{"compound": "YGa", "space_group": "No. 63", "method": "r2SCAN", "Curie temperature [K]": 76, "mean field temperature [K]": 85, "Curie Weiss temperature [K]": 85, "magnon bandwidth [meV]": 224}
{"compound": "Zr2Hf2S7Se", "space_group": "Cm", "system": "at 4 GPa", "method": "HSE06", "computed band gap [eV]": 0.9}
{"compound": "rutile MgF2", "space_group": "P42/mnm", "system": "(100) surface, ending in F over Mg", "method": "r2SCAN", "filled surface states above valence top [eV]": 0.47, "tensile surface stress averaged over directions [N/m]": 0.6}
{"compound": "HfNi9Zn2", "space_group": "P4/mmm", "method": "r2SCAN", "states at the Fermi level per eV per atom of its element (Hf 5d)": 0.24, "states at the Fermi level per eV per atom of its element (Ni 3d)": 0.64, "states at the Fermi level per eV per atom of its element (Zn 3d)": 0.019}
{"compound": "LaAg4Ga", "space_group": "F-43m", "method": "r2SCAN", "formation energy [eV per atom]": -0.2}
{"compound": "GdNiGe2", "space_group": "No. 63", "method": "r2SCAN", "elastic constant (C44) [GPa]": 66.1, "elastic constant (C55) [GPa]": 51.6, "elastic constant (C66) [GPa]": 55.7}
{"compound": "Ag2ZnSnS4", "space_group": "I-4", "method": "r2SCAN+SOC", "remark": "The undoped crystal's own electrons and holes change the coefficient by 10 μV/K or more up to 10¹⁸ per cm³ at 900 K, and the second set's often at heavier doping and lower temperature too. Those values hang on the gap, and on giving electrons and holes the same relaxation time. r2SCAN usually makes a gap too narrow. HSE06 gives these bands a gap of 1.63 eV", "undoped conductivity over relaxation time (a, 600 K) [×10¹⁸ per Ω m s]": 0.00040, "undoped conductivity over relaxation time (a, 900 K) [×10¹⁸ per Ω m s]": 0.018, "undoped conductivity over relaxation time (c, 600 K) [×10¹⁸ per Ω m s]": 0.00045, "undoped conductivity over relaxation time (c, 900 K) [×10¹⁸ per Ω m s]": 0.020}
{"compound": "BaRu2BGe2", "space_group": "No. 123", "method": "HISS", "density of states within about 0.2 eV of the Fermi level [states/eV per atom]": 0.220}